Calculated properties

Zn2Si2SbAs3 in C2, In on Si's site / a hydrogen-like model (on r2SCAN's band mass) (remark: a hydrogen-like estimate) / acceptor level above the VBM 0.02 eV / ionisation energy of the defect's deepest level with respect to the closer band edge 0.02 eV
As3Mg2PSi2 in C2, #5, Si-on-As antisite (Si_As) / r2SCAN, against HSE06's band edges / acceptor level above the VBM 0.93 eV / ionisation energy of the defect's deepest level with respect to the closer band edge 0.90 eV / defect emission peak energy 0.72 eV / classical carrier capture barrier ΔE_b 0.62 eV
Be4CdTe5 in I-4m2, #119, O-on-Te substitution (O_Te) / r2SCAN+rVV10, against HSE06's band edges / acceptor level above the VBM 0.73 eV / ionisation energy of the defect's deepest level with respect to the closer band edge 1.08 eV
Al2BBe3Cu3Hg3Te12 in I-4, #82, interstitial H (H_i) / a hydrogen-like model (on r2SCAN's band mass) (remark: a hydrogen-like estimate) / acceptor level above the VBM 0.03 eV / ionisation energy of the defect's deepest level with respect to the closer band edge 0.03 eV
Mg3Te4Zn in P-43m, #215, Na-on-Mg substitution (Na_Mg) / r2SCAN+rVV10, against HSE06's band edges / acceptor level above the VBM 0.65 eV / ionisation energy of the defect's deepest level with respect to the closer band edge 0.65 eV
beta-Si3N4 in P63/m, Al on Si's site / r2SCAN, against HSE06's band edges / acceptor level above the VBM 0.86 eV / ionisation energy of the defect's deepest level with respect to the closer band edge 0.86 eV